Q: What does r2SCAN+rVV10 with HSE06 band edges give for As vacancy in K3AlAs2 (P-1) (site 2i at 0.13 0.91 0.54) (remark: further charges may be stable)?
A: The (3+/2+) thermodynamic transition level above the valence band edge is 0.13 eV, the (3+/2+) thermodynamic transition level below the conduction band edge is 1.02 eV, the (2+/1+) thermodynamic transition level above the valence band edge is 0.56 eV, the (2+/1+) thermodynamic transition level below the conduction band edge is 0.59 eV, the (1+/0) thermodynamic transition level above the valence band edge is 1.12 eV and the (1+/0) thermodynamic transition level below the conduction band edge is 0.03 eV.

Q: What does PBE0 give for a vacancy of O next to interstitial H in monoclinic HfO2 (P21/c) (remark: the atom fills the vacancy)?
A: The (3+/1+) thermodynamic transition level above the valence band edge is 2.64 eV and the (1+/1-) thermodynamic transition level above the valence band edge is 5.51 eV.

Q: What does hybrid DFT (HSE06) give for Tb on Ag's site in K2Ag4S3 (C2/m) (site 4i at 0.48 0 0.87) (remark: further charges may be stable; 4f levels left out)?
A: The (2+/1+) thermodynamic transition level above the valence band edge is 0.79 eV, the (2+/1+) thermodynamic transition level below the conduction band edge is 0.09 eV, the (1+/0) thermodynamic transition level above the valence band edge is 0.86 eV and the (1+/0) thermodynamic transition level below the conduction band edge is 0.02 eV.

Q: What does PBE0 give for C on Si's site in beta-Si3N4 (P63/m)?
A: The (1+/0) thermodynamic transition level above the valence band edge is 0.82 eV and the (0/2-) thermodynamic transition level above the valence band edge is 4.64 eV.

Task: estimate the r2SCAN+rVV10 with HSE06 band edges result for Ga vacancy in Ag2Ga2TeSe3 (C2) (remark: further charges may be stable).
Answer: (2+/0) thermodynamic transition level above the valence band edge 0.07 eV and (2+/0) thermodynamic transition level below the conduction band edge 1.29 eV

Q: What does r2SCAN with HSE06 band edges give for a Ba_Rb center in orthorhombic RbCu2VS4 (Ama2) (remark: further charges may be stable)?
A: The (1+/0) thermodynamic transition level above the valence band edge is 1.51 eV and the (1+/0) thermodynamic transition level below the conduction band edge is 0.63 eV.

Q: What does r2SCAN with HSE06 band edges give for a Zn_i center in monoclinic Ba2ZnO3 (C2/c) (remark: further charges may be stable)?
A: The (2+/0) thermodynamic transition level above the valence band edge is 2.97 eV and the (2+/0) thermodynamic transition level below the conduction band edge is 1.44 eV.

Q: What does r2SCAN with HSE06 band edges give for an O_P center in tetragonal MgBeSi2P4 (I-4)?
A: The (1+/0) thermodynamic transition level above the valence band edge is 1.22 eV, the (1+/0) thermodynamic transition level below the conduction band edge is 0.76 eV, the (0/1-) thermodynamic transition level above the valence band edge is 1.36 eV and the (0/1-) thermodynamic transition level below the conduction band edge is 0.62 eV.

Q: What does r2SCAN with HSE06 band edges give for a S_N center in tetragonal CaCuN (P4_2/mmc) (remark: further charges may be stable)?
A: The (1+/0) thermodynamic transition level above the valence band edge is 1.37 eV and the (1+/0) thermodynamic transition level below the conduction band edge is 0.01 eV.

Task: estimate the r2SCAN with HSE06 band edges result for a Mg_i center in 3C-SiC (F-43m) (remark: further charges may be stable).
Answer: (2+/1+) thermodynamic transition level above the valence band edge 2.06 eV, (2+/1+) thermodynamic transition level below the conduction band edge 0.17 eV and (1+/0) thermodynamic transition level below the conduction band edge 0.04 eV

Q: What does r2SCAN with HSE06 band edges give for V on Cu's site in CuAu-ordered CuInS2 (P-4m2) (remark: further charges may be stable)?
A: The (2+/1+) thermodynamic transition level above the valence band edge is 0.60 eV and the (2+/1+) thermodynamic transition level below the conduction band edge is 0.53 eV.

Q: What does hybrid DFT (HSE06) give for a Ta_i center in c-In2O3?
A: The (5+/4+) thermodynamic transition level above the valence band edge is 1.93 eV and the (5+/4+) thermodynamic transition level below the conduction band edge is 0.66 eV.

Task: estimate the hybrid DFT (HSE06) result for a Be_B center in monoclinic SrB2S4 (P2_1/c) (Wyckoff position 4e at (0.47, 0.58, 0.57)) (remark: further charges may be stable).
Answer: (1+/0) thermodynamic transition level above the valence band edge 0.29 eV, (1+/0) thermodynamic transition level below the conduction band edge 3.54 eV, (0/1-) thermodynamic transition level above the valence band edge 0.39 eV and (0/1-) thermodynamic transition level below the conduction band edge 3.44 eV

Q: What does DD-RSH-CAM give for a H_i center in orthorhombic Sc2TeSe2 (Immm)?
A: The (1+/1-) thermodynamic transition level above the valence band edge is 1.23 eV and the (1+/1-) thermodynamic transition level below the conduction band edge is 0.29 eV.

Q: What does hybrid DFT (HSE06) give for Al on Ti's site in Ba2TiSi2O8 (P4bm)?
A: The (3+/2+) thermodynamic transition level above the valence band edge is 0.48 eV and the (3+/2+) thermodynamic transition level below the conduction band edge is 5.37 eV.

Q: What does hybrid DFT (HSE06) give for Be on Ga's site next to a vacancy of Ga in zinc-blende GaSb (F-43m) (remark: Be_Ga–v_Ga can rearrange into a lower defect)?
A: The (2-/3-) thermodynamic transition level above the valence band edge is 0.38 eV and the (2-/3-) thermodynamic transition level below the conduction band edge is 0.37 eV.